DFT results

## Mn3Si3O10 [C2/c]
r2SCAN+U results
energy above the ground-state hull: 71 meV per atom
theoretical density: 3.61 g/cc

## NaAcRuH₆ [P3m1, trigonal]
r2SCAN shifted to the HSE06 gap results
calculated E_onset − E_g: 0.51 eV
direct optical absorption onset E_onset at 10 μm⁻¹: 3.71 eV
direct absorption coefficient at 589 nm: 0.00 per μm
η_max of an ideal 0.5 μm thick solar cell (direct transitions only): 4.1 %

## Tl₂Te₃ (dithallium tritelluride) [C2/c, monoclinic]
HSE06 with spin–orbit coupling results
undoped conductivity σ divided by scattering time τ at 600 K: 0.0099 ×10¹⁸ per Ω m s
undoped conductivity σ divided by scattering time τ at 900 K: 0.19 ×10¹⁸ per Ω m s

## Hf₂RuCu [Fm3̄m, cubic]
r2SCAN results
a-axis lattice constant: 6.465 angstrom
theoretical density: 12.82 g/cc
mean nearest-neighbour (NN) spacing: 2.799 angstrom
d_min(Hf–first shell): 2.799 angstrom
maximum distance from Hf to its first-shell neighbors: 2.799 angstrom

## CaCo2Si2 [P4/nmm]
HSE06 results
calculated band gap: 0.00 eV

## CsDyGeI₆ [P312, trigonal]
r2SCAN+rVV10 results
bulk modulus: 8.6 GPa

## ScMnNi₄ [F4̄3m, cubic]
r2SCAN+rVV10 results
magnetic moment: 0.93 μB/atom

## GeVSe₃ [P1̄, triclinic]
r2SCAN+rVV10 results
barycentre of the filled part of the Se 4p band referenced to the valence band edge E_v: -2.67 eV

## SrNiZn2 [Cmcm]
r2SCAN results
shear modulus G: 24.7 GPa
elastic modulus: 63.9 GPa
lateral contraction ratio ν: 0.30
theoretical density: 5.75 g/cc
bulk modulus: 51.3 GPa
universal elastic anisotropy (A_U): 0.40

## Ba₂Ir₂In [Immm, orthorhombic]
r2SCAN results
magnitude of e²qQ/h at the In site: 364 MHz
highest In NQR frequency: 59.8 MHz

## CaCu₂V₂O₈ [P2₁/c, monoclinic]
r2SCAN+U results
average volume per atom: 13.0 A^3/atom

## CrSI [Pmmn]
r2SCAN+rVV10 results
conduction-band effective mass: 0.78 m₀

## La₄RuPd₂ [C2/m, monoclinic]
r2SCAN results
imaginary part of the interband dielectric function at 3 eV: 15
imaginary part of the interband dielectric function at 5 eV: 6.7

## InGa₃N₄ [P3m1, trigonal]
r2SCAN results
average volume per atom: 12.4 A^3/atom

## Ga₂Se₅ [C2/m, monoclinic], p-type conduction
r2SCAN with spin–orbit coupling results
(PF/τ)_max (300 K): 14 ×10¹⁰ W/(m K² s)
(PF/τ)_max (600 K): 32 ×10¹⁰ W/(m K² s)
(PF/τ)_max (900 K): 45 ×10¹⁰ W/(m K² s)

## Hg4Se3S [Pm]
r2SCAN+D3(BJ) results
median of the energy distribution of optical transitions: 4.363 eV

## C₁₆H₁₄N₄NiO₆S₄ [P1̄, triclinic]
r2SCAN with spin–orbit coupling results
spin-orbit split-off energy: 0.17 eV
valence-band spin splitting: 0.00 meV
linear spin-splitting coefficient for holes: 0.00 eV Å
conduction band spin-splitting energy: 0.00 meV
spin-splitting coefficient α for conduction electrons: 0.00 eV Å

## Sc₂As [P4/nmm, tetragonal]
HSE06 results
average DOS within approximately ±0.2 eV of the Fermi level: 0.600 states/eV per atom
G_H: 64.42 GPa
Young's modulus (Voigt–Reuss–Hill average): 156.3 GPa
C11: 156.9 GPa
C12: 55.30 GPa
C13: 44.30 GPa

## CuAlSnSe₄ [I4̄, tetragonal], self-localized hole
r2SCAN+rVV10 results
remark: no self-trapped carrier was found
trapping energy E_trap: 0.00 eV

## SrMgGa3 [I-4m2], (001) surface, ending in Sr over Ga and, on the other side, ending in Ga over MgGa
r2SCAN results
average surface formation energy: 1.09 J/m2
directionally averaged mean tensile surface stress f: 0.3 N/m

## Hf4GaC2S [P-6m2]
r2SCAN results
average volume per atom: 15.6 A^3/atom

## CsHIF7 [P-1]
r2SCAN results
high-frequency dielectric constant: 2.22
ionic contribution to the dielectric constant: 3.97
refr. index: 1.49
double refraction: 0.027
below-bandgap Fresnel reflectance: 0.039
α_e: 11.4 Å³ per formula unit

## Na₂GeSeTe [P2₁/m, monoclinic]
vdW-DF-cx results
calculated direct band gap: 1.241 eV

## KPuSn2Br8 [P2/m]
r2SCAN+rVV10 results
energy above the ground-state hull: 69 meV per atom
atomisation energy per atom: 3.29 eV per atom
theoretical density: 4.51 g/cc
DFT+SOC formation energy: -1.324 eV per atom